{"formula": "hexagonal lead telluride", "sg": "P6_3/mmc", "measured": "PbTe (halite, Fm-3m): electron mass = 0.21 m_e (density-of-states)", "xc": "r2SCAN+rVV10", "conduction-band effective mass [m₀]": 0.13}
{"formula": "orthorhombic Na2Pt3O4", "sg": "Immm", "xc": "LAK", "remark": "doubtful", "conduction-band effective mass [m₀]": 1.89}
{"formula": "monoclinic K2In2RuO6", "sg": "C2/m", "xc": "r2SCAN", "conduction-band effective mass [m₀]": 1.20}
{"formula": "Na3H2At", "sg": "I4/mmm", "xc": "r2SCAN", "conduction-band effective mass [m₀]": 0.46}
{"formula": "hexagonal VCuSe2", "sg": "P6_3mc", "xc": "HSE06", "remark": "doubtful", "conduction-band effective mass [m₀]": 0.53}
{"formula": "rhombohedral BaSb2Te4", "sg": "R-3m", "xc": "r2SCAN+rVV10", "conduction-band effective mass [m₀]": 0.16}
{"formula": "monoclinic YFe2Br8", "sg": "Cm", "xc": "r2SCAN+U+rVV10", "conduction-band effective mass [m₀]": 22.00}
{"formula": "monoclinic BaSrYWO6", "sg": "P2", "xc": "r2SCAN+U", "conduction-band effective mass [m₀]": 0.88}